DFT results

Compound, Symmetry, Case, Method, Remark, Result
ScₓMg₁₋ₓNi₂Sn (x = 0.25), Fm3̄m, statistically disordered mixed crystal, DFT (r2SCAN), -, formation energy -0.30 eV/atom
orthorhombic Sc₃PdSe, Cmcm, -, DFT (r2SCAN), -, formation energy -1.05 eV/atom
monoclinic MoP₃O₉, Cc, -, r2SCAN+U, -, nearest neighbours (P–O) 1.48 Å; nearest neighbours (Mo–O) 2.08 Å
triclinic Sr₁₀CoFe₄Mo₅O₃₀, P1̄, -, r2SCAN+U, -, energy above hull 12 meV/atom; density 5.64 g/cm³
tetragonal Rb₂TlBiO₄, I4̄, -, DFT (r2SCAN), -, mean Bader basin volume (Rb) 26.8 Å³; mean Bader basin volume (Tl) 21.8 Å³; mean Bader basin volume (Bi) 23.1 Å³; mean Bader basin volume (O) 18.5 Å³
tetragonal La₂NiPt₃P₄, P4̄m2, -, DFT (r2SCAN), -, density 9.91 g/cm³
orthorhombic Sc₂RuP, Amm2, -, DFT (r2SCAN), -, interband ε2 (3 eV) 14; interband ε2 (5 eV) 8.1
monoclinic BaAgAuSnSe₄, C2, -, r2SCAN+rVV10, -, energy above hull 13 meV/atom; cohesive energy 3.77 eV/atom; density 6.41 g/cm³; formation energy with spin-orbit coupling -0.824 eV/atom
monoclinic KAmHfZrO₆, Cm, -, DFT (r2SCAN), -, field gradient Vzz (K) -1.15 ×10²¹ V/m²; field gradient's asymmetry (K) 0.87; quadrupole coupling size (K) 1.68 MHz; highest NQR line (K) 0.942 MHz; field gradient Vzz (Hf) 10.7 ×10²¹ V/m²; field gradient's asymmetry (Hf) 0.48
monoclinic RhIrTe₄, P2/m, Mössbauer hyperfine parameters of 193Ir, r2SCAN+rVV10, -, isomer shift against Ir metal (Ir) -0.33 mm/s
monoclinic HfO₂, P2₁/c, complex formed by a Lu atom occupying a Hf lattice site and a Mg atom occupying a Hf lattice site, hybrid DFT (HSE06), -, metastable transition level above valence band (-2/-3) 1.40 eV; metastable transition level below conduction band (-2/-3) 4.29 eV
PtGa, P63/mmc, elements: metals, DFT (r2SCAN), -, energy of the cheapest swap of two unlike atoms 2.90 eV
rhombohedral Sc₃Rh₄Cu (101̄1) surface, R3̄m, "Cu-terminated, with Rh beneath and, on the other side, Rh-terminated, with Sc, Rh, Sc, Rh and Sc beneath", DFT (r2SCAN), -, mean surface energy 2.03 J/m²; mean tensile surface stress averaged over directions 1.3 N/m
P63/mmc Ti2AlC(0001) on R-3c Al2O3(0001), -, -, r2SCAN+rVV10, -, shortest distance across 2.52 Å; interface dipole 1.89 eV
hexagonal Zr₂NiP₂, P6₃/mmc, -, r2SCAN + spin-orbit coupling, "The undoped crystal's own electrons and holes change the coefficient by 10 μV/K or more up to 10²¹ per cm³ at 300 K, up to 10²¹ at 600 K and up to 10²¹ at 900 K, and the second set's often at heavier doping and lower temperature too. Those values, of which some even have their sign reversed, hang on the overlap, and on giving electrons and holes the same relaxation time. r2SCAN can close a real gap. HSE06 gives these bands no gap", "undoped Seebeck coefficient (a, 300 K) -10 μV/K; undoped Seebeck coefficient (a, 600 K) -18 μV/K; undoped Seebeck coefficient (a, 900 K) -21 μV/K; undoped Seebeck coefficient (c, 300 K) -16 μV/K; undoped Seebeck coefficient (c, 600 K) -34 μV/K; undoped Seebeck coefficient (c, 900 K) -48 μV/K"
triclinic Cs₂Li₂TiO₄, P1̄, -, "r2SCAN, Reuss's bound at 300 K", -, Reuss bulk modulus at 300 K by r2SCAN 33.2 GPa
monoclinic RaAg₂Au₄, C2/m, -, DFT (r2SCAN), -, magnetic moment 0.00 μB/atom
triclinic C₇H₁₁MnN₅O₇, P1̄, -, r2SCAN+rVV10, -, computed band gap 1.94 eV
trigonal NaSbTeO₆, P3̄1c, -, DFT (r2SCAN), -, quadrupole coupling size (Sb) 78.9 MHz; highest NQR line (Sb) 23.7 MHz; field gradient Vzz (Te) 4.49 ×10²¹ V/m²; field gradient's asymmetry (Te) 0.00; field gradient Vzz (O) 10.9 ×10²¹ V/m²; field gradient's asymmetry (O) 0.95
triclinic C₈H₁₀ClN₃O, P1̄, -, r2SCAN+rVV10, -, elastic constant (C45) -3.6 GPa; elastic constant (C46) 1.7 GPa; elastic constant (C56) 0.0 GPa
orthorhombic SrCd₂O₃, Immm, -, DFT (PBEsol), -, bulk modulus 105 GPa
rhombohedral Y₃BiS₆, R3̄, -, r2SCAN shifted to the HSE06 gap + spin-orbit coupling, -, refractive index at 589 nm (across c) 2.91; refractive index at 589 nm (along c) 2.83
Ca2PdSi2, C2/m, -, DFT (r2SCAN), -, permittivity at 633 nm (ε1) 4.8; permittivity at 633 nm (ε2) 11
trigonal Ba₃Fe₂ZnO₉, P3̄m1, -, vdW-DF2, -, density of states within about 0.4 eV of the Fermi level 0.322 states/eV per atom; spin polarisation near the Fermi level -27.58 %; largest spin moment on one atom 2.209 μB
monoclinic NaGeNbO₅, P2₁/c, -, DFT (r2SCAN), -, electron density of states mass 1.4 m_e; effective density of conduction states at 300 K 4.4e+19 per cm³; distance to the next conduction band 0.27 eV; hole mass 4.3 m_e; hole density of states mass 4.3 m_e; effective density of valence states at 300 K 2.2e+20 per cm³
Ga2Te3, Cc, -, DFT (r2SCAN), -, refractive indices for light polarised (along b) 3.100; refractive indices for light polarised (at θ = 75° from z and φ = 0° from x) 3.109; refractive indices for light polarised (at θ = 15° from z and φ = 180° from x) 3.246
Li2Rh2C, P4/mmm, -, r2SCAN+rVV10, -, magnetic moment 0.00 μB/atom
Mg9InAl2, P4/mmm, -, DFT (r2SCAN), -, states at the Fermi level per eV per atom of its element (In 5s) 0.066; states at the Fermi level per eV per atom of its element (In 5p) 0.68; states at the Fermi level per eV per atom of its element (Al 3p) 0.69
tetragonal Ag₂CdZrS₄, I4̄2m, -, DFT (LDA), doubtful, hole mass (harmonic mean over directions) 1.516 m_e
rhombohedral Ca₂Ir₃Sn, R3̄m, -, DFT (r2SCAN), -, interband ε2 (3 eV) 7.3; interband ε2 (5 eV) 7.2
antiperovskite Ni₃ZnC, -, (001)-plane biaxial strain: +1.6%, CHGNet 0.3.0 (machine-learned potential), -, lowest optical phonon at the zone centre (negative if imaginary) -69.78 cm⁻¹
triclinic C₁₄H₈CuF₄O₅, P1̄, -, r2SCAN+rVV10, -, mean Bader charge (Cu) 1.21 e; mean Bader charge (H) 0.23 e; mean Bader charge (C) 0.41 e; mean Bader charge (O) -1.20 e; mean Bader charge (F) -0.69 e